DFT results

Q: What does r²SCAN+U give for NiSb$_3$(PO$_4$)$_6$ (space group R3, rhombohedral)?
A: The elastic constant (C15) is 1.3 GPa.

Q: What does optB86b-vdW give for ordered Si$_{0.5}$Ge$_{0.1}$Sn$_{0.4}$ (space group R3m, rhombohedral) (remark: doubtful: it includes the strain energy of another functional's geometry)?
A: The formation energy is 0.12 eV/atom.

Q: What does DFT (r2SCAN) give for Rb2BaNb2O7 (space group C2/m)?
A: The formation energy is -2.85 eV/atom.

Task: estimate the hybrid DFT (HSE06) result for RbTlAl$_2$Cl$_8$ (space group R-3, rhombohedral).
Answer: calculated band gap 5.93 eV

Task: estimate the DFT (r2SCAN) result for the (110) surface of Sc3MnNi2 (space group P4/mmm) (4.4 Å film).
Answer: net magnetic moment 0.50 μB/atom

Q: What does HSE12 give for LaCoAl4Ge2 (space group R-3m)?
A: The volume is 19.2 Å³/atom.

Q: What does r²SCAN+rVV10 give for a-Sb$_{31}$Te$_{31}$Se$_{30}$Ge$_8$ (remark: a learned potential made the glass)?
A: The density is 5.406 g/cm³, the Young's modulus is 19.463 GPa, the mean coordination is 2.680, the mean bond length is 2.723 Å and the formation energy is -0.095 eV/atom.

Task: estimate the DFT (r2SCAN) result for the (201) surface of Mg2Ag5 (space group C2/c).
Answer: work function 4.29 eV